DFT results

CdHg5S2Se4 [P1, No. 1], +1% isotropic strain within the (001) plane | r2SCAN+D3(BJ) | calculated band gap 0.00 eV
InGa4AlN6 [P3], -0.5% uniaxial strain along [0001] | GFN1-xTB (tight binding) | energy relative to the unstrained cell 0.170 meV/atom | uniaxial stress, positive in tension -0.803 GPa
MnV3(PO4)6 [P1, No. 1] | r2SCAN+U | electrons per atom (filled shells, Mn 3d) 4.7 | band centre from the valence band top (filled shells, Mn 3d) -5.17 eV | electrons per atom (filled shells, V 3d) 2.8 | band centre from the valence band top (filled shells, V 3d) -4.84 eV | electrons per atom (filled shells, P 3p) 1.0 | band centre from the valence band top (filled shells, P 3p) -6.16 eV
Sr2CrN3 [P-1, No. 2], (010)-oriented surface, outermost layer Sr, subsurface N | DFT (r2SCAN) (remark: The ionisation energy lies outside the usual range, so it may be wrong) | surface energy 1.02 J/m²